First-principles data

Within r2SCAN, a (120)-oriented surface of BeCd$_{3}$S$_{4}$ (space group Pmn2$_{1}$, #31) is found to have a surface formation energy of 0.46 J/m2.